Pa1 S6 Sr2 Tl3 (space group C2/m, No. 12); r2SCAN+rVV10; b-axis electron effective mass: 23 m0; me* (2° from [100]): 24 m0; electron effective mass at 2° from the normal to the ab plane: 38 m0
SrSe3 (space group P-421m); r2SCAN+rVV10; electron effective mass in the ab plane: 0.53 m0; c-axis electron effective mass: 3.3 m0
B2 Ba1 Se6 (space group Cmce, No. 64); r2SCAN; b-axis electron effective mass: 1.1 m0; c-axis electron effective mass: 1.1 m0; electron effective mass along a: 3.6 m0
Cs2CdTe2 (space group Ibam); r2SCAN+rVV10; c-axis electron effective mass: 0.23 m0; electron effective mass along a: 0.30 m0; b-axis electron effective mass: 0.31 m0
As3 Rb2 (space group Fmmm, No. 69); r2SCAN+rVV10; c-axis electron effective mass: 0.46 m0; electron effective mass along a: 1.0 m0; b-axis electron effective mass: 1.3 m0
C18H22CuN4O8 (space group P-1, No. 2); r2SCAN+rVV10; me* at 10° from [1−10]: 13 m0
La2MnFeO6 (space group P-1); r2SCAN+U; me* at 11° from [011]: 1.1 m0; me* at 9° from [1−10]: 1.3 m0; me* at 17° from [11−1]: 2.2 m0
Er2 Na3 Te6 Tm1 (space group C2/m, No. 12); r2SCAN+rVV10; b-axis electron effective mass: 0.39 m0; electron effective mass along a: 0.39 m0; electron effective mass perpendicular to the ab plane: 0.64 m0
O2 Pt1 Rb3 (space group Pnnm, No. 58); r2SCAN+rVV10; electron effective mass along a: 12 m0; c-axis electron effective mass: 19 m0
Sr2Am(PO4)2 (space group R-3m); r2SCAN; electron effective mass in the ab plane: 0.40 m0; c-axis electron effective mass: 0.56 m0
Pt3 S8 Ta2 (space group Pbam, No. 55); r2SCAN; c-axis electron effective mass: 0.23 m0; b-axis electron effective mass: 2.7 m0; electron effective mass along a: 4.2 m0
O5 Pu1 Sr1 (space group C2/c, No. 15); r2SCAN; c-axis electron effective mass: 8.4 m0
Ba2SiS4 (space group P21/m); r2SCAN+rVV10; electron effective mass at 2° from the normal to the ab plane: 0.76 m0; b-axis electron effective mass: 1.2 m0; me* (2° from [100]): 1.3 m0
Cu1 F7 Hf1 K1 (space group Cmcm, No. 63); r2SCAN; c-axis electron effective mass: 3.5 m0
C5H5N6NaO (space group P21/c); r2SCAN+rVV10; b-axis electron effective mass: 7.1 m0; electron effective mass me* at 2° from c: 7.9 m0; effective electron mass at 2° to the a* axis: 49 m0
Cs2 I5 Te1 U1 (space group I4mm, No. 107); r2SCAN+U; electron effective mass in the ab plane: 3.5 m0; c-axis electron effective mass: 18 m0
KIn2TaCl8 (space group P-1); r2SCAN+rVV10; me* at 3° from b: 1.9 m0; me* at 19° from [1−11]: 10 m0; effective electron mass at 23° to the a* axis: 13 m0
Ga2 Se3 Te1 Zn1 (space group P1, No. 1); r2SCAN+rVV10; me* at 9° from [11−1]: 0.15 m0; me* at 4° from [1−10]: 0.18 m0; electron effective mass at 17° from the normal to the ab plane: 0.23 m0
Bi6 F2 Fe1 O14 P2 (space group C2/c, No. 15); r2SCAN+U; b-axis electron effective mass: 0.44 m0; me* (4° from [100]): 0.45 m0; electron effective mass at 4° from the normal to the ab plane: 1.3 m0
Pa1 Rb3 S6 Sn2 (space group C2/m, No. 12); r2SCAN+rVV10; electron effective mass along a: 28 m0; b-axis electron effective mass: 40 m0
H1 Sc1 Se1 (space group P-6m2, No. 187); r2SCAN; electron effective mass in the ab plane: 0.69 m0; c-axis electron effective mass: 2.3 m0
Ca1 Cs1 S4 V1 (space group P21/m, No. 11); r2SCAN+rVV10; b-axis electron effective mass: 1.0 m0; electron effective mass along a: 2.4 m0; electron effective mass perpendicular to the ab plane: 11 m0
Cl4 Fr3 K1 (space group Cmmm, No. 65); r2SCAN+rVV10; c-axis electron effective mass: 0.38 m0; b-axis electron effective mass: 0.39 m0; electron effective mass along a: 0.40 m0
AgGeH2F8 (space group P-1); r2SCAN+rVV10; electron effective mass me* at 13° from c: 9.6 m0; me* (12° from [100]): 22 m0